Calculated properties

1. NaAuS(100) surface [Ccc2]: PBEsol valence band maximum below the vacuum level 3.68 eV
2. Ba4CaS5 [R-3m], (10-17) surface, ending in half a plane of Ca over S, from the bulk band edges: r2SCAN+rVV10 valence band maximum below the vacuum level 4.44 eV
3. Mg$_{2}$HgSe$_{3}$(101) surface [Cc], top layer Mg$_{2}$HgSe$_{3}$, then Mg$_{2}$HgSe$_{3}$, from the bulk band edges: HSE06 valence band maximum below the vacuum level 6.46 eV
4. MgSe$_{2}$O$_{5}$(010) surface [Pbcn], top layer 2 O, then 2 Se and MgO$_{3}$, from the bulk band edges: HSE06 valence band maximum below the vacuum level 7.09 eV